Simulation summary

With r2SCAN, we obtain for HfV2Mn3 (space group P4/mmm) a slope of ln(magnetic moment) vs. ln(volume) of 1.42. Calculations on CrRh3Zn2 (space group P4/mmm, No. 123) with r2SCAN yield a slope of ln(magnetic moment) vs. ln(volume) of 1.04 and a bulk modulus under hydrostatic loading of 198 GPa.